First-principles data

Crystal & Space group & Case & Theory & Magnetic moment [μ_B/atom] \\
\hline
tetragonal Na2ZnB6 & P4/mmm, tetragonal & - & DFT (r2SCAN) & 0.0 \\
tetragonal Sc2FeAl4Si2 & I4/mmm, tetragonal & - & DFT (r2SCAN) & 0.0 \\
CsRbCdNiF6 & F-43m & spins alternating (111) planes & DFT (PBEsol) & 0.0 \\
monoclinic Na2CaNpCl8 & P2/m, monoclinic & - & r²SCAN+rVV10 & 0.2 \\